DFT results

r2SCAN meta-GGA run on monoclinic Rh2Zr2Ge (C2/c) finished: plasma frequency = 2.53 eV, rms Fermi velocity = 2.72 ×10⁵ m/s, resistivity times mean free path = 22.7 ×10⁻¹⁶ Ω m², lowest plasma frequency = 2.16 eV, highest plasma frequency = 3.10 eV, resistivity times mean free path along best axis = 15.8 ×10⁻¹⁶ Ω m²
r2SCAN meta-GGA run on tetragonal GaPt9V2 (P4/mmm) finished: bulk modulus = 249 GPa
r2SCAN meta-GGA run on amorphous Si56C31H7O6 at 2.171 g/cm³ (remark: a learned potential made the glass) finished: static dielectric constant = 13.178
HSE06 hybrid DFT run on Ba2CaSeO6 (Fm-3m), (110) surface, ending in 2 O over Ba2CaSeO2, from the bulk band edges finished: surface electron affinity = 2.43 eV
TM run on tetragonal RhLa3Se2 (I4/mmm) finished: formation energy = -1.51 eV per atom
HSE06 + spin-orbit coupling run on InGaP (68.75% In)/In0.75Al0.25As0.25P0.75 on a (001) GaAs substrate finished: electron barrier from the first layer into the second = 0.096 eV, hole barrier from the first layer into the second = -0.073 eV, theoretical first layer's gap = 1.670 eV, theoretical second layer's gap = 1.694 eV
r2SCAN + spin-orbit coupling run on monoclinic Zn3AsBr3 (Pm) finished: r2SCAN gap with the coupling = 1.65 eV
r2SCAN meta-GGA run on orthorhombic zinc metatitanate (ZnTiO3) (Cmc2_1) finished: longest distance from O to its first shell of neighbours = 2.137 Å
r2SCAN meta-GGA run on rhombohedral Cr3Cu3Te8 (R-3m) finished: states at Fermi level with spin-orbit coupling = 0.42 per eV per atom
r2SCAN meta-GGA run on NaPuMoO4(SO4) (I-4) finished: nearest neighbours (S–O) = 1.49 Å, nearest neighbours (Mo–O) = 1.77 Å, nearest neighbours (Pu–O) = 2.38 Å, nearest neighbours (Na–O) = 2.48 Å
r2SCAN+rVV10 run on tetragonal La4PTe3 (I4/mmm) finished: resistivity times mean free path along worst axis = 34.3 ×10⁻¹⁶ Ω m²
r2SCAN meta-GGA run on monoclinic GaCo4Y4 (C2/m) finished: theoretical band gap = 0.00 eV